First-principles data

[r²SCAN] Sr3Mg2Zn7 [C2/m, #12]: smallest interatomic separation = 2.771 angstrom